{"formula": "Ta2MoSiC4", "sg": "P3m1", "xc": "PBEsol", "unit cell volume (Z = 1) [Å³]": 101.7}
{"formula": "VBa₂Si₂O₇I", "sg": "P4bm", "xc": "r²SCAN+U", "unit cell volume (26 atoms) [Å³]": 418.9}
{"formula": "RbIO3", "sg": "R3m", "xc": "r²SCAN", "unit cell volume (hexagonal axes) [Å³]": 281.1, "number of atoms in the cell": 15}
{"formula": "CaPS₃", "sg": "R3̄", "xc": "rev-vdW-DF2", "unit cell volume (hexagonal axes) [Å³]": 706.0, "number of formula units Z": 6}
{"formula": "Ba2TiMoO6", "sg": "Fm-3m", "xc": "r²SCAN", "unit cell volume (40 atoms) [Å³]": 521.2, "volume per atom [Å³]": 13.03}
{"formula": "AgCuNb₃", "sg": "I4mm", "xc": "r²SCAN+D3(BJ)-ATM", "unit cell volume [Å³]": 165.1, "number of formula units Z": 2}
{"formula": "InBiTe", "sg": "P3̄m1", "xc": "optB86b-vdW", "unit cell volume (Z = 4) [Å³]": 451.1}
{"formula": "Mg₂GeSiN₄", "sg": "I4̄", "xc": "r²SCAN", "unit cell volume (16 atoms) [Å³]": 178.1, "volume per atom [Å³]": 11.13}
{"formula": "InBr", "sg": "Cmcm", "xc": "PET-MAD-S 1.6 (machine-learned potential)", "unit cell volume [Å³]": 259.6, "number of formula units Z": 4}
{"formula": "TcP₃", "sg": "Pnma", "xc": "r²SCAN", "unit cell volume [Å³]": 246.6, "number of atoms in the cell": 16, "volume per atom [Å³]": 15.41}
{"formula": "GaCu₂NiSc₄", "sg": "R3̄m", "xc": "PET-OMat-S (machine-learned potential)", "unit cell volume (hexagonal axes) [Å³]": 414.4, "number of atoms in the cell": 24}
{"formula": "Cs₂PNO₆", "sg": "Pm", "xc": "AM05", "unit cell volume [Å³]": 228.6, "number of atoms in the cell": 10}